Simulation summary

At the HSE level, GaAsO4 (space group I-4) shows a volume of the conventional unit cell (Z = 2) of 202.6 Å³.
According to PET-OMat-S (machine-learned potential), lead cadmium selenide (PbCdSe2) (space group Pmc21) has a volume of the conventional unit cell of 273.9 Å³ and a number of formula units Z of 2.
At the GGA-PBE level, jacutingaite (Pt2HgSe3) shows a volume of the conventional unit cell (12 atoms) of 265.8 Å³.
According to vdW-DF2, Ti2CN (space group P-6m2) has a volume of the conventional unit cell (4 atoms) of 49.40 Å³.